DFT results

Crystal & Symmetry & Functional & Result \\
\hline
Ca2Cu3Si & P6_3/mmc, no. 194 & DFT (r2SCAN) & unit-cell volume 203.9 Å³; number of formula units Z 2; volume per atom 16.99 Å³ \\
orthorhombic Ca2Ge & - & PBE+D3 & unit cell volume (Z = 4) 321.1 Å³; volume per atom 26.76 Å³ \\
AgNiP & P4/nmm & DFT (r2SCAN) & volume of the conventional unit cell (Z = 2) 85.94 Å³ \\
Ti4AuC2P & P-6m2 & DFT (r2SCAN) & cell volume V (8 atoms) 105.9 Å³ \\
Li3Rh6Si2Ge & Immm & PET-MAD-S 1.6 (machine-learned potential) & volume of the unit cell (24 atoms) 289.5 Å³ \\
Zn2Fe3CrO8 & R-3m, no. 166 & r2SCAN+U & volume of the conventional unit cell (hexagonal axes) 447.3 Å³; number of formula units Z 3; volume per atom 10.65 Å³ \\
SrCaMgAs2 & Cmc21 & optB88-vdW & unit cell volume 531.0 Å³; number of atoms in the cell 20; volume per atom 26.55 Å³ \\
PtZn5 & Cmmm, no. 65 & DFT (r2SCAN) & unit cell volume 167.5 Å³; number of formula units Z 2 \\